Simulation summary

With r2SCAN + SOC, we obtain for C7H11KO9S (P-1) a hole-band spin splitting of 0.00 meV, a valence-band linear Rashba/Dresselhaus spin-splitting coefficient of 0.00 eV Å, a conduction-band spin splitting of 0.00 meV and a linear spin-splitting coefficient of the conduction band of 0.00 eV Å.